Calculated properties

PBE0 run on Ba₆Ge₂₅ clathrate finished: unit cell volume = 3130 Å³, number of formula units Z = 4
r²SCAN run on BiCGaO₅ (Pnma) finished: unit cell volume (Z = 4) = 374.4 Å³
r2SCAN+SOC run on Ta7Pt (I4/mmm) finished: unit cell volume (Z = 2) = 279.8 Å³, volume per atom = 17.49 Å³
GGA-PBE run on C₃Co₁₅Ga₂Tb₂ (R3̄m) finished: unit cell volume (hexagonal axes, Z = 3) = 787.4 Å³
MACE-MPA-0+D3(BJ) (machine-learned potential) run on AlIn2GaO6 (R3) finished: unit cell volume (hexagonal axes) = 323.3 Å³, number of formula units Z = 3
HSE run on LaNO₂Tc (Pnma) finished: unit cell volume = 248.0 Å³, number of formula units Z = 4
r²SCAN run on Li2BaSiO4 (I-42m) finished: unit cell volume = 197.1 Å³, number of formula units Z = 2
HSEsol run on antifluorite Be₂C finished: unit cell volume = 79.08 Å³, number of formula units Z = 4